Calculated properties

When DyH3 in P-3c1 is calculated with HSE06, the S (undoped, 300 K) is 48 uV/K, the S (undoped, 600 K) is 32 uV/K and the S (undoped, 900 K) is 25 uV/K.
When CsCl-type LiAg in No. 221 is calculated with HSE06 + spin-orbit coupling, the S (undoped, 300 K) is -2 uV/K, the S (undoped, 600 K) is -5 uV/K and the S (undoped, 900 K) is -8 uV/K.